Formula & Symmetry & Method & E$_{g}$ (QSGW with vertex corrections) [eV] & Minimum vertical gap E$_{g}$,dir at the vertex-corrected QSGW level [eV] \\
\hline
In$_{2}$GeTe & I$\bar{4}$2d & QSGW with the vertex & 0.57 & 0.57 \\